Computed values

In2ZnSiO4 [C2/m] by PET-MAD-S 1.6 (machine-learned potential) -> unit cell volume 193.3 Å³, number of formula units Z 2, volume per atom 12.08 Å³
SrCa6Sn [P4/mmm] by DFT (LDA) -> unit cell volume 272.7 Å³, number of formula units Z 1, volume per atom 34.09 Å³
CoMn3(PO4)4 [Pm] by r²SCAN+U -> unit cell volume 272.6 Å³, number of formula units Z 1
Ir-Ni-Cu-Al compound IrNiCuAl [F-43m] by PET-OMat-S (machine-learned potential) -> unit cell volume 202.7 Å³, number of formula units Z 4
titanium gallium carbide Ti3GaC2 [P63/mmc] by DFT (r2SCAN) -> unit cell volume (12 atoms) 150.2 Å³
Co-Nb-V compound Co4Nb3V [I4/mmm] by hybrid DFT (HSE06) -> unit cell volume 209.2 Å³, number of atoms in the cell 16
Sc-Ir-Ni compound Sc2IrNi [Cmmm] by DFT (PBEsol) -> unit cell volume 126.0 Å³, number of formula units Z 2
L12 Pt3Pb by DFT (PBEsol) -> unit cell volume 67.33 Å³, number of atoms in the cell 4
titanium vanadium molybdenum nitride TiVMoN3 [P3m1] by DFT (PBE) -> unit cell volume (6 atoms) 56.89 Å³
Ba-Pd-Sn compound BaPdSn [P63/mmc] by hybrid DFT (HSE06) -> unit cell volume 184.3 Å³, number of atoms in the cell 6
BaEr2NiO5 [Immm] by r²SCAN+U -> unit cell volume 240.3 Å³, number of atoms in the cell 18
V-Pd-Au compound VPd4Au3 [Fmmm] by DFT (r2SCAN) -> unit cell volume (32 atoms) 505.4 Å³
Hf-Ni compound HfNi5 [Cmmm] by DFT (r2SCAN) -> unit cell volume 142.7 Å³, number of formula units Z 2
C4H10Cl2N10Zn [C2/c] by rVV10 -> unit cell volume 1166 Å³, number of atoms in the cell 108
strontium zirconium titanium oxide Sr3Zr2TiO9 [Cmmm] by DFT (PBEsol) -> unit cell volume 400.5 Å³, number of atoms in the cell 30
Zn4SnO5 [P21] by r²SCAN+rVV10 -> unit cell volume 838.2 Å³, number of formula units Z 6
Cr-Rh-Ga compound CrRh4Ga3 [R-3m] by DFT (r2SCAN) -> unit cell volume (hexagonal axes, 24 atoms) 326.6 Å³
CoB [Cmcm] by MACE-MPA-0 (machine-learned potential) -> unit cell volume (8 atoms) 62.97 Å³
Cd2VSbO6 [P21/c] by r²SCAN+U -> unit cell volume 229.6 Å³, number of formula units Z 2
hafnium zirconium niobium nitride HfZrNbN3 [Imm2] by DFT (PBEsol) -> unit cell volume 134.5 Å³, number of atoms in the cell 12, volume per atom 11.21 Å³
lanthanum ruthenium aluminum oxide La2RuAlO6 [I4/m] by MACE-MPA-0 (machine-learned potential) -> unit cell volume (20 atoms) 238.9 Å³
CuNi2TeO6 [P1] by r²SCAN+U -> unit cell volume 105.4 Å³, number of atoms in the cell 10
scandium cadmium indium oxide ScCdInO4 [R3m] by SevenNet-0 (machine-learned potential) -> unit cell volume (hexagonal axes, 21 atoms) 298.4 Å³
yttrium lutetium gallium nitride Y2LuGaN [P4/mmm] by OFR2 -> unit cell volume 100.9 Å³, number of formula units Z 1
Mg2Al2Se3Te2 [P-3m1] by HSE06+D3 -> unit cell volume 233.3 Å³, number of formula units Z 1
ZnCdS2 [P4/mmm] by DFT (PBEsol) -> unit cell volume 71.92 Å³, number of formula units Z 1
Sn4Se3S [R-3m] by r²SCAN+rVV10 -> unit cell volume (hexagonal axes) 1348 Å³, number of formula units Z 6
AGSe (AgGaSe2) [P-4m2] by DFT (PBEsol) -> unit cell volume (4 atoms) 97.21 Å³, volume per atom 24.30 Å³
Mg2SiB48C2 [C222] by DFT (r2SCAN) -> unit cell volume (106 atoms) 792.9 Å³
yttrium scandium gallium nitride YSc2GaN4 [Pm] by DFT (r2SCAN) -> unit cell volume 111.6 Å³, number of atoms in the cell 8
wurtzite indium(III) nitride [P63mc] by optB88-vdW -> unit cell volume (4 atoms) 65.72 Å³
sodium copper phosphide Na3Cu3P2 [R-3m] by r²SCAN+rVV10 -> unit cell volume (hexagonal axes) 431.5 Å³, number of formula units Z 3